First-principles data

Task: estimate the r2SCAN with HSE06 band edges result for antisite Ge on the Se sublattice (GeSe) in olivine-type GeMg2Se4 (8d (0.17, 0.52, 0.25), at the defect's most favourable chemical potentials).
Answer: formation energy ΔEf with the Fermi level at the center of the bandgap 2.74 eV

Task: estimate the r2SCAN+rVV10 with HSE06 band edges result for antisite Sb on the La sublattice (SbLa) in LaSb3Te6 in P2_1/m, No. 11 (growth conditions giving the lowest defect formation energy) (remark: further charges may be stable).
Answer: formation energy ΔEf with the Fermi level at the center of the bandgap 0.09 eV

Task: estimate the r2SCAN with HSE06 band edges result for a H interstitial defect (H_i) in BeCN2 in I-42d, No. 122 (growth conditions giving the lowest defect formation energy).
Answer: formation energy ΔEf with the Fermi level at the center of the bandgap 2.25 eV

Q: What does r2SCAN+rVV10 with HSE06 band edges give for a P vacancy (VP) in HfP2S6 in Fdd2, No. 43 (growth conditions giving the lowest defect formation energy)?
A: The formation energy ΔEf with the Fermi level at the center of the bandgap is 2.18 eV.

Task: estimate the r2SCAN with HSE06 band edges result for Al incorporated on the Si sublattice (AlSi) in BeCu2S4Si in I-42m, No. 121 (growth conditions giving the lowest defect formation energy).
Answer: formation energy ΔEf with the Fermi level at the center of the bandgap -0.12 eV

Q: What does r2SCAN+rVV10 with HSE06 band edges give for a Te vacancy (VTe) in InSiTe in R-3m, No. 166 (growth conditions giving the lowest defect formation energy)?
A: The formation energy ΔEf with the Fermi level at the center of the bandgap is 0.63 eV.

Q: What does r2SCAN with HSE06 band edges give for Al incorporated on the Hf sublattice (AlHf) in CuHfScSe4 in Imma, No. 74 (growth conditions giving the lowest defect formation energy)?
A: The formation energy ΔEf with the Fermi level at the center of the bandgap is 0.58 eV.

Task: estimate the r2SCAN with HSE06 band edges result for a N vacancy (VN) in C3CoN3Sr3 in P6_3/m, No. 176 (growth conditions giving the lowest defect formation energy).
Answer: formation energy ΔEf with the Fermi level at the center of the bandgap 1.50 eV

Q: What does r2SCAN with HSE06 band edges give for C incorporated on the N sublattice (CN) in wurtzite-derived Mg2N3Sb in Cmc2_1, No. 36 (4a site (0, 0.35, 0.88), in equilibrium with the host's decomposition products) (remark: further charges may be stable)?
A: The formation energy ΔEf with the Fermi level at the center of the bandgap is 4.66 eV.

Q: What does r2SCAN with HSE06 band edges give for a Bi vacancy (VBi) in Bi2O2Se3Sr2 in C2/m, No. 12 (growth conditions giving the lowest defect formation energy) (remark: further charges may be stable)?
A: The formation energy ΔEf with the Fermi level at the center of the bandgap is 1.05 eV.

Task: estimate the r2SCAN+rVV10 with HSE06 band edges result for an O vacancy (VO) in CdCON2H4Cl2 in P-1, No. 2 (equilibrated with the crystal's decomposition phases) (remark: further charges may be stable).
Answer: formation energy ΔEf with the Fermi level at the center of the bandgap 1.37 eV

Task: estimate the r2SCAN+rVV10 with HSE06 band edges result for the Ca self-interstitial (Ca_i) in As6Ca8Sr in R-3, No. 148 (growth conditions giving the lowest defect formation energy) (remark: further charges may be stable).
Answer: formation energy ΔEf with the Fermi level at the center of the bandgap 0.75 eV

Task: estimate the r2SCAN+rVV10 with HSE06 band edges result for a H interstitial defect (H_i) in B2BaSe4 in Cc, No. 9 (growth conditions giving the lowest defect formation energy) (remark: further charges may be stable).
Answer: formation energy ΔEf with the Fermi level at the center of the bandgap 1.01 eV

Task: estimate the r2SCAN with HSE06 band edges result for antisite Zn on the Li sublattice (ZnLi) in Li3O6SbZn2 in C2/m, No. 12 (4g (0, 0.33, 0), in the defect's most favourable growth limit) (remark: further charges may be stable).
Answer: formation energy ΔEf with the Fermi level at the center of the bandgap -0.01 eV

Task: estimate the r2SCAN with HSE06 band edges result for antisite Sr on the Ag sublattice (SrAg) in AgFSSr in P4/nmm, No. 129 (growth conditions giving the lowest defect formation energy) (remark: further charges may be stable; The perfect crystal gains by a distortion that a defect or a carrier set off in another calculation, so it is probably unstable at 0 K, and these numbers are for the undistorted form).
Answer: formation energy ΔEf with the Fermi level at the center of the bandgap 2.32 eV

Q: What does r2SCAN with HSE06 band edges give for Co incorporated on the Ge sublattice (CoGe) in BaGe2O5 in Cmce, No. 64 (Wyckoff position 8f (0, 0.17, 0.82), at the chemical potential limit most favorable to the defect)?
A: The formation energy ΔEf with the Fermi level at the center of the bandgap is 0.87 eV.